Simulation summary

Calculations on MnNi3 (P63/mmc) with r2SCAN yield a total spin moment of 5.79 μB/formula unit. With PBE, we obtain for LiSr2AlSn2 (Pmc21) a magnetic moment of 0.00 μB/formula unit. With HSE06, we obtain for K2CuSb (Cmcm) a total magnetic moment of 0.00 μB/formula unit. Calculations on Cs2TlSb3 (R3m) with PBEsol yield a total spin moment of 0.00 μB/formula unit. With r2SCAN, we obtain for Mn2ZnC (P63/mmc) a magnetic moment per formula unit of 0.00 μB. With r2SCAN, we obtain for L10-ordered MnGa a magnetic moment of 0.00 μB per formula unit. With r2SCAN+D4, we obtain for Bi2MoO6 (C2) a magnetic moment of 0.00 μB/formula unit. Calculations on Be3SiO4 (C222) with r2SCAN yield a net moment per formula unit of 0.00 μB. With r2SCAN+rVV10, we obtain for Na2TeI6 (P-31m) a net moment per formula unit of 0.00 μB. With PBE, we obtain for Na4VO4Cl (P-1) a net moment of 0.00 μB/formula unit. With r2SCAN, we obtain for Ni4As5 (P-6m2) a total magnetic moment of 0.00 μB per formula unit. With HSE06, we obtain for Li2BaSrP2 (P-3m1) a total spin moment of 0.00 μB per formula unit. Calculations on iron dioxide (P-31m) with r2SCAN yield a magnetic moment of 0.00 μB per formula unit. Calculations on UAsTe (I4/mmm) with N12-SX (remark: other calculations of this phase find no net moment) yield a total spin moment per formula unit of 2.05 μB. Calculations on KEuCr2O8 (C2/m) with r2SCAN yield a magnetic moment per formula unit of 6.0 μB. Calculations on manganese tungstate (P2/c) with PBE+U (remark: in its own antiferromagnetic order) yield a total magnetic moment per formula unit of 0.00 μB.